Computed values

Au4In in #74 by HSE03 -> conventional cell volume (Z = 4) 371.6 Å³, volume per atom 18.58 Å³
AgBiSeTe in #160 by PBE+D3(BJ) -> volume of the conventional unit cell (hexagonal axes) 392.8 Å³, number of atoms in the cell 12
L12 Ir3Zr in #221 by GGA-PBEsol -> cell volume V 60.94 Å³, number of atoms in the cell 4
Cs2MgF4 in I4/mmm by r2SCAN+rVV10 -> conventional cell volume 250.9 Å³, number of atoms in the cell 14
AlBr4Na in #88 by r2SCAN+rVV10 -> unit cell volume 703.2 Å³, number of atoms in the cell 24
AlGaHf2 in #38 by r2SCAN meta-GGA -> conventional cell volume 147.8 Å³, number of formula units Z 2
AmAtBi2O4 in #123 by r2SCAN meta-GGA -> conventional cell volume (Z = 1) 156.4 Å³
Mg6SnSiNF in F-43m by GGA-PBEsol -> unit cell volume 656.5 Å³, number of atoms in the cell 40
AlN3W in #9 by r2SCAN meta-GGA -> conventional cell volume 319.2 Å³, number of atoms in the cell 20
AlGa4N5 in #160 by SevenNet-0+D3(BJ) (machine-learned potential) -> conventional cell volume (hexagonal axes) 338.7 Å³, number of formula units Z 3
HfO4Th in #88 by r2SCAN+rVV10 -> cell volume V (24 atoms) 319.0 Å³
F6RuSr in #5 by r2SCAN meta-GGA -> unit-cell volume 498.6 Å³, number of formula units Z 4